Calculated properties

compound & functional & result \\
\hline
ATO-type SiGeO4 with 12 CF2 bridges & r2SCAN-D4 & bulk modulus B 41.8 GPa; density 2.90 g/cm³ \\
Be ZIF with 2-Br linkers containing H at the 4,5-positions & the DFT code (rVV10) & bulk modulus B 15.9 GPa; ε_static 2.34; density 1.54 g/cm³ \\